First-principles data

V5RuSi2 (space group P-4m2) | LDA | density of states within about 0.2 eV of the Fermi energy 0.516 states/eV per atom